DFT results

Pb4TeS3 in Pm-3m, No. 221; r²SCAN; volume of the conventional unit cell (8 atoms) 230.4 Å³; volume per atom 28.80 Å³
Zn3B4O9 in Cmm2, No. 35; HSE; unit cell volume 771.8 Å³; number of formula units Z 6
LaNi2Ge2 (lanthanum nickel germanide) in I4/mmm, No. 139; LDA; volume of the conventional unit cell (10 atoms) 165.6 Å³
CSi3 in C2, No. 5; GFN1-xTB (tight binding); unit cell volume 258.9 Å³; number of formula units Z 4
HfNb2Ti3N6 (hafnium niobium titanium nitride) in P312, No. 149; r²SCAN; cell volume 127.1 Å³; number of atoms in the cell 12; volume per atom 10.59 Å³
Ta4Pt4Si3Ge in Pm, No. 6; r²SCAN; conventional cell volume 183.7 Å³; number of formula units Z 1; volume per atom 15.31 Å³
Zr3S4Te2 in C2/m, No. 12; r2SCAN+D3(BJ); volume of the conventional unit cell (Z = 2) 477.5 Å³; volume per atom 26.53 Å³
intermetallic Pd6AuIn8 in R-3, No. 148; r²SCAN; unit cell volume (hexagonal axes, Z = 3) 891.4 Å³
ScZrCoRu in P4mm; r²SCAN; conventional cell volume 66.00 Å³; number of atoms in the cell 4
Li2SnSiS4 in Cm, No. 8; GGA-PBEsol; cell volume 316.0 Å³; number of formula units Z 2
Ba2CuSi2O7 in P-421m; r2SCAN+rVV10; cell volume V (Z = 2) 362.2 Å³
epsilon-Fe3N; LDA; conventional cell volume 74.06 Å³; number of formula units Z 2
CuGaF4 (copper gallium fluoride) in Cmmm, No. 65; PBE+D3(BJ); cell volume 152.0 Å³; number of atoms in the cell 12
CrRuO4 (chromium ruthenium oxide) in I41md, No. 109; HSE; unit cell volume 240.7 Å³; number of formula units Z 4
Ta6CN5 in Amm2; GGA-PBEsol; cell volume 272.5 Å³; number of atoms in the cell 24
BeHgZn2S4 in I-42m; WC; cell volume V 305.4 Å³; number of formula units Z 2
ZrGe2SiO8 in Cmm2, No. 35; rigid-ion Morse (force field); unit cell volume 238.9 Å³; number of atoms in the cell 24
Sc2CrNi9 in P4/mmm; PET-OMat-S (machine-learned potential); conventional cell volume 145.0 Å³; number of formula units Z 1
Sn4HgSe2Te3 in R3m; r²SCAN; volume of the conventional unit cell (hexagonal axes, 30 atoms) 884.7 Å³
TiSeTe in P-3m1, No. 164; r2SCAN+rVV10; volume of the unit cell (6 atoms) 150.2 Å³
HfFeCoNi in P4mm; GGA-PBEsol; volume of the conventional unit cell 52.07 Å³; number of atoms in the cell 4; volume per atom 13.02 Å³
intermetallic Ba9Sr40Zn26 in P2/m, No. 10; r²SCAN; unit-cell volume 3130 Å³; number of atoms in the cell 75
CdTeO2F2 in P2/c, No. 13; r²SCAN; unit cell volume (Z = 2) 198.4 Å³; volume per atom 16.53 Å³
Bi2CuInO6 in Pbca; HSE06+D3; volume of the conventional unit cell 1062 Å³; number of atoms in the cell 80
SbSe2 in C2/m; r2SCAN+rVV10; volume of the conventional unit cell 640.6 Å³; number of atoms in the cell 24
BaPd(SeO3)2 in C2/c; HSE; cell volume (Z = 4) 703.6 Å³
NaCrTcO4 (sodium chromium technetium oxide) in Cmc21, No. 36; r2SCAN+U; unit-cell volume 290.6 Å³; number of formula units Z 4
CaZn(CO3)2 in R-3; r²SCAN; cell volume V (hexagonal axes, 30 atoms) 320.7 Å³
Cd3Zn2Se2Te3 in Imm2, No. 44; r²SCAN; unit-cell volume 596.6 Å³; number of formula units Z 2
K3Hg11 in Immm; r²SCAN; unit cell volume (28 atoms) 824.9 Å³
BaPb2Te3 (barium lead telluride) in Immm, No. 71; r2SCAN+rVV10; cell volume V 446.9 Å³; number of atoms in the cell 12
intermetallic TaZn2Al5 in C2/m, No. 12; r²SCAN; volume of the conventional unit cell (16 atoms) 252.8 Å³